O5SeU (P21/m), (10-1) surface, terminated by 2 O, with O2Se beneath, from the bulk band edges
functional: HSE06
E_vac − E_VBM: 9.12 eV

As2S5 (P21/c), (10-2) surface
functional: r2SCAN+rVV10
E_vac − E_VBM: 5.73 eV

Hf3O12Y4 (P-1), (01-1) surface, terminated by 2 O, with O beneath, from the bulk band edges
functional: r2SCAN
E_vac − E_VBM: 6.80 eV

AlCrMnO4 spinel (Imma), (001) surface, terminated by a half layer of Mn, with 2 O and 2 Cr beneath, from the bulk band edges
functional: HSE06
E_vac − E_VBM: 5.12 eV